Calculated properties

Hg4SiO4 (I41/a) by DFT (r2SCAN) => magnetic moment 0.00 μB per atom
TiB (Pnma) by DFT (PBEsol) => θD from the mean sound velocity 978.4 K; vs measured: Debye temperature 662 K (calorimetric, traces of TiB2, low-temperature specific heat)